crystal & space group & method & electrons outside the atoms per formula unit \\
\hline
La2Mg2Al15 & R-3m & DFT (r2SCAN) & 0.05 \\
Sc4HfN4 & R-3m & DFT (r2SCAN) & 0.68 \\